| compound | space group | method | result |
|---|---|---|---|
| Ta4W | I4/m | EAM (force field) | unit cell volume 175.1 Å³; number of atoms in the cell 10 |
| ZrNb3C2N2 | Pmmm | PET-OMAD-S (machine-learned potential) | unit cell volume (8 atoms) 88.79 Å³; volume per atom 11.10 Å³ |
| Ba4Bi2S | C2/m | WC | unit cell volume 553.7 Å³; number of formula units Z 2 |
| KTlGeTe5 | I4/mcm | r2SCAN | unit cell volume 1092 Å³; number of formula units Z 4; volume per atom 34.13 Å³ |